First-principles data

With r2SCAN+U and HSE06, we obtain for BaNiSe2O8 (R-3) a static dielectric constant κ of 8.0.

Calculations on ZnPtNbLi (F-43m) with DFT-PBEsol (remark: doubtful) yield a static dielectric constant κ of 36.8.